Task: estimate the GGA-PBEsol result for GaAl2InP3Sb (space group No. 6).
Answer: unit cell volume 188.6 Å³ and number of formula units Z 1

Task: estimate the PET-OMat-S (machine-learned potential) result for TaWN2 (space group Cmc21).
Answer: unit cell volume (16 atoms) 171.0 Å³

Task: estimate the BEEF-vdW result for AlPdCaSi2 (space group No. 119).
Answer: unit cell volume (10 atoms) 178.9 Å³ and volume per atom 17.89 Å³

Task: estimate the r²SCAN+U result for ScVO3 (space group Pnma).
Answer: unit cell volume (20 atoms) 206.8 Å³

Task: estimate the HSE result for Ru2HfP2 (space group No. 139).
Answer: unit cell volume (10 atoms) 143.0 Å³

Task: estimate the HSE result for GaZn2Rh (space group No. 194).
Answer: unit cell volume (8 atoms) 122.7 Å³

Task: estimate the PET-OMat-S (machine-learned potential) result for Zn3Ag3Au3Zr2Hf (space group No. 44).
Answer: unit cell volume (Z = 2) 430.3 Å³

Q: What does r²SCAN give for Pt3Al5 (space group Cmmm)?
A: The unit cell volume (16 atoms) is 233.0 Å³ and the volume per atom is 14.56 Å³.

Task: estimate the r²SCAN+rVV10 result for Pd3Rb2S4 (space group No. 70).
Answer: unit cell volume (Z = 8) 1729 Å³

Task: estimate the SevenNet-l3i5 (machine-learned potential) result for CaO2 (calcium dioxide) (space group No. 205).
Answer: unit cell volume 163.8 Å³, number of formula units Z 4 and volume per atom 13.65 Å³

Q: What does r²SCAN give for Al5Ni2Nb (space group No. 139)?
A: The unit cell volume (Z = 2) is 220.7 Å³.

Q: What does r²SCAN give for Co6YCeB4 (space group No. 191)?
A: The unit cell volume is 129.1 Å³, the number of formula units Z is 1 and the volume per atom is 10.75 Å³.

Q: What does r²SCAN give for Sn2Pd3Ni3 (space group No. 47)?
A: The unit cell volume is 114.8 Å³, the number of formula units Z is 1 and the volume per atom is 14.35 Å³.

Task: estimate the r²SCAN+rVV10 result for UPd2K2Se4 (space group No. 12).
Answer: unit cell volume 445.1 Å³ and number of atoms in the cell 18

Task: estimate the r²SCAN result for ZrAl3-type TlPd3 (space group No. 139).
Answer: unit cell volume 264.3 Å³ and number of formula units Z 4

Task: estimate the r²SCAN+rVV10 result for Na7Sb6S13 (space group No. 148).
Answer: unit cell volume (hexagonal axes, Z = 3) 1778 Å³

Q: What does r²SCAN give for Ga4Y5 (space group No. 12)?
A: The unit cell volume (Z = 2) is 446.9 Å³.

Task: estimate the DFT-LDA result for PdPt6Fe (space group No. 123).
Answer: unit cell volume 113.8 Å³, number of formula units Z 1 and volume per atom 14.23 Å³

Task: estimate the GGA-PBEsol result for MoFe (space group No. 221).
Answer: unit cell volume 26.11 Å³ and number of formula units Z 1

Task: estimate the MS2 result for Al2PAs (space group No. 156).
Answer: unit cell volume 86.82 Å³ and number of atoms in the cell 4

Q: What does MEAM (force field) give for Al (aluminium) (space group No. 225)?
A: The unit cell volume is 66.17 Å³ and the number of atoms in the cell is 4.

Q: What does HSE give for GaBe2LiS4 (space group No. 82)?
A: The unit cell volume is 266.6 Å³ and the number of formula units Z is 2.

Q: What does r²SCAN give for CaHfF6 (space group Fm-3m)?
A: The unit cell volume (32 atoms) is 615.4 Å³.

Q: What does r²SCAN+rVV10 give for SnAl2S4 (space group No. 79)?
A: The unit cell volume (Z = 2) is 319.9 Å³.